Computed values

r2SCAN run on RbBiSe2O8 (P-3) finished: calculated band-gap energy = 3.84 eV
r2SCAN run on Zn2PdMgSc4 (R-3m) finished: Sc 3d PDOS per atom integrated over occupied states = 2.0, scandium 3d band centre (filled states only, Fermi level at zero) = -1.56 eV, Pd 4d PDOS per atom integrated over occupied states = 9.3, palladium 4d band centre (filled states only, Fermi level at zero) = -3.72 eV, Zn 3d PDOS per atom integrated over occupied states = 9.9, zinc 3d band centre (filled states only, Fermi level at zero) = -7.15 eV
r2SCAN+rVV10 run on GaAuSe2 (I-42m) (remark: without LO-TO splitting) finished: ω_max(Γ) = 255 cm⁻¹
r2SCAN with HSE06 band edges run on In2BaO4 (P21/m), indium antisite on the barium site (In_Ba) (remark: further charges may be stable) finished: photoluminescence linewidth at room temperature for recombination of a valence-band hole with the defect in charge state -1 = 0.60 eV
r2SCAN+rVV10 run on ScYBa3S6 (R-3c), for T = 600 K finished: a-axis κph within one 100 nm crystallite = 0.82 W/(m K), lattice thermal conductivity along the b axis within a single 100 nm grain = 0.82 W/(m K), lattice thermal conductivity κL of an individual 100 nm crystallite along the c axis = 1.4 W/(m K)
r2SCAN run on zinc tantalate (C2), -1.2% (001) biaxial strain (remark: doubtful) finished: hole effective mass (harmonic mean over directions) = 2.080 m_0
Boltzmann equation in r2SCAN+U, with Al's mass set to 58.9 run on AlCrB2O6 (R-3), temperature: 300, mass of: Al, mass: 58.9 (remark: without scattering by spins) finished: average lattice thermal conductivity at room temperature (BTE, r2SCAN+U) with the atomic mass of one element changed = 32.60 W/(m K), lattice thermal conductivity along the most conductive direction at room temperature from the Boltzmann transport equation (r2SCAN+U, atomic mass of one element changed) = 34.13 W/(m K), smallest principal value of the lattice thermal conductivity tensor at room temperature from the Boltzmann transport equation with r²SCAN+U and a modified mass for one element = 29.53 W/(m K), lattice thermal conductivity anisotropy ratio κ_max/κ_min at room temperature (BTE, r2SCAN+U, one element's mass changed) = 1.16, average isotopically pure lattice thermal conductivity at room temperature (BTE, r2SCAN+U, atomic mass of one element modified) = 33.02 W/(m K), a-axis lattice thermal conductivity at room temperature (BTE, r2SCAN+U, atomic mass of one element modified) = 34.13 W/(m K)
r2SCAN run on GeSi (P21) finished: G = 63.0 GPa, elastic modulus = 151 GPa, Poisson ratio = 0.20, ρ_calc = 3.91 g/cc, bulk modulus B = 84.3 GPa, A^U = 0.26
r2SCAN+rVV10 shifted to the HSE06 gap run on C12H11CdCl2N5O3 (P-1) finished: RI at 589 nm (vibration direction 29° from a) = 1.60, real part of the refractive index at 589 nm with the electric field 33° off the b axis = 1.95, 589 nm refractive index for polarization 50° off the c-axis = 2.30
r2SCAN run on Ti3ZnAl (Cmcm) finished: G = 60.2 GPa, elastic modulus = 153 GPa, Poisson ratio = 0.27, ρ_calc = 4.86 g/cc, bulk modulus B = 112 GPa, A^U = 2.1
r2SCAN + SOC run on mohite (dicopper tin trisulfide), p-type conduction (remark: The undoped crystal's own electrons and holes change the coefficient by 10 μV/K or more up to 10¹⁹ per cm³ at 300 K, up to 10²⁰ at 600 K and up to 10²⁰ at 900 K, and the second set's often at heavier doping and lower temperature too. Those values, of which some even have their sign reversed, hang on the gap, and on giving electrons and holes the same relaxation time. r2SCAN usually makes a gap too narrow. HSE06 gives these bands a gap of 0.57 eV) finished: (S²σ/τ)_max at room temperature = 13 ×10¹⁰ W/(m K² s), (S²σ/τ)_max at T = 600 K = 35 ×10¹⁰ W/(m K² s), (S²σ/τ)_max at T = 900 K = 51 ×10¹⁰ W/(m K² s)
PBEsol run on lead metasilicate (Pm-3m), -4.5% (001) biaxial strain finished: calculated band-gap energy = 1.46 eV
r2SCAN + SOC run on Th2B2C3 (Pnnm), electron carriers (remark: The undoped crystal's own electrons and holes change the coefficient by 10 μV/K or more up to 10²¹ per cm³ at 300 K, up to 10²¹ at 600 K and up to 10²¹ at 900 K, and the second set's often at heavier doping and lower temperature too. Those values hang on the overlap, and on giving electrons and holes the same relaxation time. r2SCAN can close a real gap. HSE06 gives these bands no gap) finished: S (600 K, doping 1e+18 cm⁻³) = -28 uV/K, S (600 K, doping 1e+19 cm⁻³) = -29 uV/K, S (600 K, doping 1e+20 cm⁻³) = -29 uV/K, S (600 K, doping 1e+21 cm⁻³) = -28 uV/K
rVV10 run on tritin tetroxide (P21/c), +1.2% (100) biaxial strain finished: lowest zone-center optical phonon frequency (negative if imaginary) = 70.37 cm⁻¹
r2SCAN run on Al3Sc5La (P63/mcm) finished: E_form = -0.30 eV/atom
HSE06 run on TiHfCN (P4mm), Zr substituting for Ti (next to 5 C and 1 N), 1 in 12 finished: density of states within about 0.4 eV of the Fermi energy = 0.221 states/eV per atom